First-principles data

r2SCAN+rVV10 gives CdGa4As4S in R3m a relative mass increase Δm/m_0 for the first Mg uptake step of 3.4 %.